Q: What does PBEsol give for AsLaO4 (space group I41/amd, tetragonal)?
A: The lowest optical phonon at the zone centre (negative if imaginary) is 84.54 cm⁻¹, the mean electronic relative permittivity is 3.667, the long-wavelength refractive index (mean over directions) is 1.915 and the birefringence (extraordinary less ordinary index) is 0.114.